DFT results

monoclinic K2O6PV (P2_1/c) was studied in DFT-r2SCAN, where its highest polar LO phonon frequency equals 1211 1/cm.